Within r²SCAN, InScSe₂ (space group R3̄m) is found to have a magnetic moment of 0.00 μB/formula unit.
AgLuTe₂ (space group P3m1) was studied in r2SCAN+rVV10, where its magnetic moment equals 0.00 μB/formula unit.
ScTiAu2 (space group Pmma) was studied in rMS-RPBEl (remark: another spin order may be lower), where its magnetic moment equals 0.68 μB/formula unit.
OsLuH₆ (space group R3̄m) was studied in HSE06 (remark: another spin order may be lower), where its magnetic moment equals 0.98 μB/formula unit.